CsCl-type ZrCo
functional: revTPSS
net moment: 0.5 μB per atom

TbRu2B2 (I4/mmm, tetragonal), under uniaxial strain of -1% in the [110] direction
functional: PBEsol
net moment: 1.2 μB per atom

Ti8VReOs2B12 (Pmmm)
functional: PBEsol
net moment: 0.0 μB per atom

tetragonal Y2Ge2O7
functional: HSE06
net moment: 0.0 μB per atom